LDA predicts that BaAuNiGa (R3m) has a conventional cell volume (hexagonal axes, 12 atoms) of 265.6 Å³.
OFR2 predicts that ZrN (zirconium nitride) (P6̄2m, No. 189) has a conventional cell volume (6 atoms) of 78.26 Å³ and a volume per atom of 13.04 Å³.
PBEsol gives Ta₂MoN₃ (Pmc2₁, No. 26) a unit cell volume of 132.2 Å³ and a number of formula units Z of 2.
PET-MAD-S 1.6 (machine-learned potential) predicts that Pb₂Si₃CGe₄ (R3m, No. 160) has a volume of the conventional unit cell (hexagonal axes) of 683.5 Å³, a number of formula units Z of 3 and a volume per atom of 22.78 Å³.